First-principles data

## YCrTiO$_6$ (space group Cc)
r2SCAN+U results
bulk over shear modulus: 2.23
longitudinal sound speed: 7.38 km/s
transverse sound speed: 3.91 km/s
mean sound speed: 4.37 km/s
Debye temperature: 573 K
minimum lattice thermal conductivity: 1.6 W/(m K)